Ta3NbC4 (space group Fmm2, no. 42) / PET-OMAD-S (machine-learned potential) / unit cell volume: 362.3 Å³ / number of formula units Z: 4 / volume per atom: 11.32 Å³
Ba4NiOs2O12 (space group R-3m, no. 166) / r2SCAN+U / unit cell volume (hexagonal axes, Z = 3): 775.8 Å³ / volume per atom: 13.61 Å³
Mn2GeTe4 (space group Pnma) / r2SCAN+rVV10 / unit cell volume (28 atoms): 802.8 Å³
Zr2MoSi2 (space group P4/mbm, no. 127) / r²SCAN / unit cell volume (Z = 2): 171.3 Å³
MnCrN2 (space group P4/mmm, no. 123) / r²SCAN / unit cell volume (4 atoms): 36.20 Å³ / volume per atom: 9.050 Å³
KBaP (space group F-43m, no. 216) / PBEsol / unit cell volume: 427.6 Å³ / number of atoms in the cell: 12 / volume per atom: 35.63 Å³
Sr3NiO4 (space group Pnma, no. 62) / r2SCAN+rVV10 / unit cell volume: 472.3 Å³ / number of formula units Z: 4
MgSn2O5 (space group Cmcm) / PBEsol / unit cell volume (Z = 4): 418.9 Å³